Calculated properties

MS-PBEl run on W2Ta2Si7Ge (space group #107) finished: conventional cell volume (24 atoms) = 338.8 Å³, volume per atom = 14.12 Å³